Calculated properties

Compound; Space group; Case; Method; Remark; Result
Ta2WRh; Fm-3m; -; PET-OMat-S (machine-learned potential); -; lowest optical phonon frequency at Γ (imaginary shown as negative) 143.8 cm⁻¹
InGaO3 II; -; -; DFT (r2SCAN); -; "average Bader volume of In 11.4 Å^3; average Bader volume of Ga 8.0 Å^3; average Bader volume of O 12.7 Å^3"
hexagonal Zr (0001)/cubic Li3NbO4 (110) interface; -; -; r2SCAN+rVV10; -; "shortest nearest-neighbour distance across the interface 2.16 Å; potential step due to the interface dipole 2.03 eV"
triclinic C27H20OSe2; P-1; -; r2SCAN+D3(BJ); doubtful: the cell isn't fully relaxed; theoretical VBM–CBM gap 1.9 eV
orthorhombic Ba2CaF6; Immm; F_{i} center, growth conditions giving the lowest defect formation energy; r2SCAN with HSE06 band edges; -; "defect formation energy ΔH_D,q (q = +1, E_F = E_V) 0.46 eV; defect formation energy ΔH_D,q (q = -1, E_F = E_V) 2.89 eV"
tetragonal Ag3SnTe4; I-42m; -; r2SCAN+rVV10; -; net magnetization 0.0 Bohr magnetons per atom
trigonal Fr3H2I; P-3m1; -; hybrid DFT (HSE06); -; "theoretical min. direct gap 3.34 eV; theoretical electronic band gap E_g with SOC included 3.22 eV; theoretical SOC-corrected minimum direct gap 3.28 eV"
rhombohedral PmAg3Te3; R-3; -; r2SCAN, on the structure from HSE06, of the electrons alone, at long wavelengths; -; "n_r2SCAN 3.182; optical birefringence from the r2SCAN functional 0.149"